compound & space group & functional & result \\
\hline
alpha-LiGaO$_2$ & - & r2SCAN meta-GGA & average vibrational frequency of the lithium atoms 336 cm^-1; average vibrational frequency of the gallium atoms 243 cm^-1; average vibrational frequency of the oxygen atoms 452 cm^-1 \\
orthorhombic RhPO$_4$ & #74 & r2SCAN meta-GGA & average vibrational frequency of the rhodium atoms 258 cm^-1; average vibrational frequency of the phosphorus atoms 621 cm^-1; average vibrational frequency of the oxygen atoms 544 cm^-1 \\
GdF3 & Pnma & r2SCAN meta-GGA & average vibrational frequency of the gadolinium atoms 145 cm^-1; average vibrational frequency of the fluorine atoms 290 cm^-1 \\
tetragonal Cr$_5$B$_3$ & #140 & r2SCAN meta-GGA & average vibrational frequency of the chromium atoms 276 cm^-1; average vibrational frequency of the boron atoms 594 cm^-1 \\
tetragonal MgHgSn$_2$P$_4$ & #82 & r2SCAN+rVV10 & average vibrational frequency of the magnesium atoms 251 cm^-1; average vibrational frequency of the mercury atoms 60 cm^-1; average vibrational frequency of the tin atoms 135 cm^-1; average vibrational frequency of the phosphorus atoms 281 cm^-1 \\
triclinic Pt$_2$VS$_6$ & #2 & r2SCAN+rVV10 & average vibrational frequency of the platinum atoms 148 cm^-1; average vibrational frequency of the vanadium atoms 207 cm^-1; average vibrational frequency of the sulfur atoms 280 cm^-1 \\
LaYO2(O2) & Cm & r2SCAN meta-GGA & average vibrational frequency of the lanthanum atoms 151 cm^-1; average vibrational frequency of the yttrium atoms 182 cm^-1; average vibrational frequency of the oxygen atoms 385 cm^-1 \\
monoclinic LaSe$_2$ & #14 & r2SCAN+rVV10 & average vibrational frequency of the lanthanum atoms 108 cm^-1; average vibrational frequency of the selenium atoms 134 cm^-1 \\
orthorhombic BiIn$_2$RuO$_8$ & #65 & r2SCAN meta-GGA & mean vibrational frequency 342 cm^-1; Debye temperature from the mean phonon frequency 657 K; widest phononic band gap 16 cm^-1; vibrational zero-point energy 63.7 meV/atom; c$_v$ at 298 K 0.348 J/g·K \\
hexagonal LiSmGe & #189 & r2SCAN meta-GGA & average vibrational frequency of the lithium atoms 334 cm^-1; average vibrational frequency of the samarium atoms 100 cm^-1; average vibrational frequency of the germanium atoms 141 cm^-1 \\
MoF3 & R-3c & r2SCAN+U & average vibrational frequency of the molybdenum atoms 232 cm^-1; average vibrational frequency of the fluorine atoms 304 cm^-1 \\
tetragonal BaPtSn$_3$ & #107 & r2SCAN meta-GGA & average vibrational frequency of the barium atoms 81 cm^-1; average vibrational frequency of the platinum atoms 95 cm^-1; average vibrational frequency of the tin atoms 113 cm^-1 \\
2H-CuGaO$_2$ & - & r2SCAN meta-GGA & average vibrational frequency of the copper atoms 166 cm^-1; average vibrational frequency of the gallium atoms 239 cm^-1; average vibrational frequency of the oxygen atoms 498 cm^-1 \\
monoclinic CuMg$_5$O$_6$ & #12 & r2SCAN meta-GGA & average vibrational frequency of the copper atoms 201 cm^-1; average vibrational frequency of the magnesium atoms 345 cm^-1; average vibrational frequency of the oxygen atoms 434 cm^-1 \\
orthorhombic MgZn$_2$S$_3$ & #36 & r2SCAN meta-GGA & average vibrational frequency of the magnesium atoms 261 cm^-1; average vibrational frequency of the zinc atoms 148 cm^-1; average vibrational frequency of the sulfur atoms 262 cm^-1 \\
cubic Ti$_3$Zn$_3$N & #227 & r2SCAN meta-GGA & average vibrational frequency of the titanium atoms 231 cm^-1; average vibrational frequency of the zinc atoms 175 cm^-1; average vibrational frequency of the nitrogen atoms 489 cm^-1 \\